| formula | space group | theory | result |
|---|---|---|---|
| Ga$_{4}$Pt$_{4}$Pd$_{5}$ | I4/m, no. 87 | r2SCAN | electrons per atom (filled shells, Pd 4d) 9.3; band centre from the Fermi level (filled shells, Pd 4d) -3.11 eV; electrons per atom (filled shells, Pt 5d) 9.0; band centre from the Fermi level (filled shells, Pt 5d) -3.28 eV; electrons per atom (filled shells, Ga 4s) 1.1; band centre from the Fermi level (filled shells, Ga 4s) -7.48 eV |
| YSc5Ru4 | P4/mmm | r2SCAN | electrons per atom (filled shells, Y 4d) 2.2; band centre from the Fermi level (filled shells, Y 4d) -1.00 eV; electrons per atom (filled shells, Sc 3d) 1.8; band centre from the Fermi level (filled shells, Sc 3d) -1.76 eV; electrons per atom (filled shells, Ru 4d) 7.6; band centre from the Fermi level (filled shells, Ru 4d) -1.78 eV |
| GaCaTeO$_{6}$ | P$\bar{3}$1c, no. 163 | r2SCAN | electrons per atom (filled shells, Te 5p) 1.2; band centre from the Fermi level (filled shells, Te 5p) -4.85 eV; electrons per atom (filled shells, O 2p) 5.0; band centre from the Fermi level (filled shells, O 2p) -2.11 eV |
| barite-type CrPbO$_{4}$ | - | r2SCAN | electrons per atom (filled shells, O 2p) 4.7; band centre from the valence band top (filled shells, O 2p) -2.49 eV |
| Ga$_{4}$CuPdSr$_{2}$ | Amm2, no. 38 | r2SCAN | electrons per atom (filled shells, Ga 4p) 2.5; band centre from the Fermi level (filled shells, Ga 4p) -2.61 eV |
| TaV5Ru6 | Cmmm | r2SCAN | electrons per atom (filled shells, Ta 5d) 3.8; band centre from the Fermi level (filled shells, Ta 5d) -3.72 eV; electrons per atom (filled shells, V 3d) 3.7; band centre from the Fermi level (filled shells, V 3d) -2.62 eV; electrons per atom (filled shells, Ru 4d) 7.3; band centre from the Fermi level (filled shells, Ru 4d) -3.53 eV |
| Pt$_{5}$Fe$_{2}$Mn | Cmmm, no. 65 | r2SCAN | electrons per atom (filled shells, Mn 3d) 5.5; band centre from the Fermi level (filled shells, Mn 3d) -3.18 eV; electrons per atom (filled shells, Fe 3d) 6.4; band centre from the Fermi level (filled shells, Fe 3d) -4.10 eV; electrons per atom (filled shells, Pt 5d) 9.0; band centre from the Fermi level (filled shells, Pt 5d) -3.74 eV |
| MgPd2Pt4 | C2/m | r2SCAN | electrons per atom (filled shells, Pd 4d) 9.4; band centre from the Fermi level (filled shells, Pd 4d) -2.74 eV; electrons per atom (filled shells, Pt 5d) 9.0; band centre from the Fermi level (filled shells, Pt 5d) -3.13 eV |
| Cu$_{3}$YP$_{2}$ | C2/m, no. 12 | r2SCAN | electrons per atom (filled shells, Y 4d) 2.1; band centre from the Fermi level (filled shells, Y 4d) -3.47 eV; electrons per atom (filled shells, Cu 3d) 9.7; band centre from the Fermi level (filled shells, Cu 3d) -3.58 eV; electrons per atom (filled shells, P 3p) 4.2; band centre from the Fermi level (filled shells, P 3p) -4.07 eV |
| Ag6RhF8 | R-3m | r2SCAN | electrons per atom (filled shells, Ag 4d) 9.9; band centre from the Fermi level (filled shells, Ag 4d) -2.61 eV; electrons per atom (filled shells, Rh 4d) 7.0; band centre from the Fermi level (filled shells, Rh 4d) -2.52 eV; electrons per atom (filled shells, F 2p) 5.6; band centre from the Fermi level (filled shells, F 2p) -4.68 eV |
| LiIn5O8 | F-43m | r2SCAN | electrons per atom (filled shells, In 5s) 0.6; band centre from the valence band top (filled shells, In 5s) -4.36 eV; electrons per atom (filled shells, In 5p) 0.7; band centre from the valence band top (filled shells, In 5p) -2.71 eV; electrons per atom (filled shells, O 2p) 5.0; band centre from the valence band top (filled shells, O 2p) -1.82 eV |
| Ta$_{2}$Cs$_{3}$OCl$_{10}$ | I4/mmm, no. 139 | r2SCAN+rVV10 | electrons per atom (filled shells, Cs 5p) 6.0; band centre from the valence band top (filled shells, Cs 5p) -8.84 eV; electrons per atom (filled shells, Ta 5d) 2.8; band centre from the valence band top (filled shells, Ta 5d) -5.51 eV; electrons per atom (filled shells, O 2p) 4.7; band centre from the valence band top (filled shells, O 2p) -6.24 eV |